Calculated properties

| compound | space group | theory | result |
|---|---|---|---|
| SrCa2Te3 | Immm | r2SCAN+rVV10 | hull distance 11 meV per atom; cohesive energy (E_coh) 4.27 eV atom⁻¹; mass density 4.53 g/cc; heat of formation with spin-orbit effects included -1.945 eV atom⁻¹ |
| TaWB2 | Amm2 | r2SCAN | modulus of elasticity in shear 216 GPa; modulus of elasticity 532 GPa |
| Sr2CaGa | P4/mmm | r2SCAN | width of the energy range where the principal components of Re ε differ in sign 0.00 eV; average imaginary part of the interband relative permittivity (800–2500 nm) 36 |
| LaYAsSe | R3m | r2SCAN+rVV10 | Y–As nearest-neighbor distance 2.88 Å; Y–Se nearest-neighbor distance 2.95 Å; La–As nearest-neighbor distance 3.00 Å |